compound & space group & system & theory & result \\
\hline
Ga2Te2S & Imm2 & holes & HSE06 + spin-orbit coupling & maximum power factor divided by relaxation time at 300 K 8.7 ×10¹⁰ W/(m K² s); maximum power factor divided by relaxation time at 600 K 31 ×10¹⁰ W/(m K² s); maximum power factor divided by relaxation time at 900 K 56 ×10¹⁰ W/(m K² s) \\
RbPb2IO6 & P21/c & - & r2SCAN shifted to the HSE06 gap & n_∞ 2.04; ε_∞ 4.15; index of refraction n for 589 nm light 2.10; optical birefringence (λ → ∞) 0.042; Δn(589 nm) 0.046; Abbe no. 23 \\
ZrF4 & P21/c & interstitial H, in the growth that favours it most & r2SCAN with HSE06 band edges & formation energy at the VBM for charge state +1 -3.91 eV; formation energy at the VBM for charge state 0 2.48 eV; formation energy at the VBM for charge state -1 9.01 eV \\
orthorhombic LaScO3 & - & interstitial Sc (Sc_i) & HSE06 & (0/−1) charge transition level above the VBM 5.63 eV; (0/−1) charge transition level below the CBM 0.21 eV \\